Calculations on Tl2Hg2PdCl8 (C2/m) with r2SCAN+rVV10 and r2SCAN yield a wavenumber of the most intense infrared band of 327 cm^-1, a maximum IR mode intensity of 324 km/mol, a total intensity of the IR-active modes of 1166 km/mol and a highest polar LO phonon frequency of 347 cm^-1.

Calculations on orthorhombic Y$_2$Ga (Pmmn) with r2SCAN meta-GGA yield an E$_{form}$ of -0.47 eV atom⁻¹.

Calculations on orthorhombic Ag$_2$AsS$_3$ (Imm2) with r2SCAN meta-GGA yield a product of resistivity and electron mean free path along the least favourable axis of 600 ×10⁻¹⁶ Ω m².

Calculations on trigonal MgGeIrO$_6$ (P$\bar{3}$1c) with r2SCAN meta-GGA yield an E_above_hull of 70 meV atom⁻¹, a cohesive energy of 4.87 eV atom⁻¹, a ρ$_{calc}$ of 6.70 g/cm³ and an E$_{form}$ (SOC) of -1.571 eV atom⁻¹.

Calculations on CaLa4Sn15 (P4/mmm) with r2SCAN meta-GGA yield an ε$_2$ at 0.5 eV excluding the intraband (Drude) term of 76, an ε$_2$ at 0.75 eV excluding the intraband (Drude) term of 53, an ε$_2$ at 1 eV excluding the intraband (Drude) term of 59, an ε$_2$ at 1.25 eV excluding the intraband (Drude) term of 42, an ε$_2$ at 1.5 eV excluding the intraband (Drude) term of 33 and an ε$_2$ at 2 eV excluding the intraband (Drude) term of 20.

With r2SCAN+rVV10, we obtain for monoclinic SrPd$_2$Bi$_2$ (P2$_1$/m) an elastic constant C$_{11}$ of 103 GPa, an elastic constant C$_{12}$ of 56.4 GPa, an elastic constant C$_{13}$ of 68.3 GPa, an elastic constant C$_{22}$ of 99.2 GPa, an elastic constant C$_{23}$ of 62.5 GPa and an elastic constant C$_{33}$ of 98.6 GPa.

Calculations on a (001) slab of orthorhombic Ba$_2$ZrF$_8$ (Pnma) (F-terminated, with 2 F beneath) with r2SCAN meta-GGA yield an offset of occupied surface levels above the VB edge of 0.76 eV and a mean tensile surface stress (τ$_{11}$ + τ$_{22}$)/2 of 1.1 N/m.

Calculations on orthorhombic Ti$_3$NiIr$_2$In$_2$Al (Amm2) with r2SCAN meta-GGA yield a magnitude of C$_Q$(In) of 162 MHz, a highest ν$_{NQR}$(In) of 26.9 MHz, a V$_{zz}$(Al) of 1.30 ×10²¹ V/m², an asymmetry parameter of the electric field gradient at Al of 0.41, a magnitude of C$_Q$(Al) of 4.62 MHz and a highest ν$_{NQR}$(Al) of 1.34 MHz.

Calculations on triclinic C$_{36}$H$_{34}$N$_2$NiO$_6$ (P$\bar{1}$) with r2SCAN+rVV10 yield a net magnetization of 0.03 Bohr magnetons per atom.

With r2SCAN with spin–orbit coupling, we obtain for orthorhombic Li$_2$TaO$_3$ (Fddd) an electronic band gap at the r2SCAN+SOC level of 0.74 eV.

Calculations on monoclinic Ni$_5$Pt$_2$Cu$_2$ (C2/m) with r2SCAN meta-GGA yield a site-projected magnetic moment of Pt of 0.27 Bohr magnetons and a site-projected magnetic moment of Cu of 0.04 Bohr magnetons.

Calculations on Pt$_3$Si (10$\bar{1}$) (C2/m)/Ag (110) (Fm$\bar{3}$m) with r2SCAN+rVV10 yield a W$_{sep}$ of 2.52 J m-2, a minimum interfacial distance of 2.62 Å and a work function difference (Pt$_3$Si minus Ag) of 1.12 eV.

With r2SCAN meta-GGA, we obtain for monoclinic BaMgP$_2$O$_7$ (P2$_1$/c) a bulk/shear modulus ratio of 1.85, a longitudinal sound velocity of 5.43 km s⁻¹, a shear wave velocity of 3.05 km s⁻¹, an average sound speed v$_{avg}$ of 3.39 km s⁻¹, a Debye temperature T$_D$ of 423 K and a minimum phonon thermal conductivity of 1.1 W/m-K.

Calculations on Y5Al (P4/mmm) with r2SCAN meta-GGA yield a highest spin moment in any atom-centred sphere of 0.62 Bohr magnetons.

With r2SCAN meta-GGA, we obtain for Sr2TiO3F2 (P4/nmm) an electron Fröhlich parameter α$_e$ of 4.42, an electron polaron binding energy of 264 meV, a hole polaron coupling constant (Froehlich alpha) of 5.72 and an average LO phonon energy of 58 meV.

With r2SCAN with HSE06 band edges, we obtain for an In-on-Zn substitution in tetragonal AgZn$_2$AlSe$_4$ (I$\bar{4}$2m) (under the most favorable growth conditions for the defect) (remark: further charges may be stable) a formation energy ΔE$_f$ with the Fermi level at the center of the bandgap of 0.17 eV.